Y2Pd5In in I4mm, No. 107 | r2SCAN | plasma frequency: 3.40 eV | rms Fermi velocity: 4.53 ×10⁵ m/s | resistivity times mean free path: 21.0 ×10⁻¹⁶ Ω m² | lowest plasma frequency: 3.32 eV | highest plasma frequency: 3.55 eV | resistivity times mean free path along best axis: 17.9 ×10⁻¹⁶ Ω m²
La6GaAl in I4/mmm | r2SCAN | plasma frequency: 3.03 eV | rms Fermi velocity: 3.51 ×10⁵ m/s | resistivity times mean free path: 21.1 ×10⁻¹⁶ Ω m² | lowest plasma frequency: 1.47 eV | highest plasma frequency: 3.56 eV | resistivity times mean free path along best axis: 15.9 ×10⁻¹⁶ Ω m²